Calculated properties

At the LDA level, hexagonal close-packed technetium shows a volume of the conventional unit cell of 27.54 Å³ and a number of atoms in the cell of 2.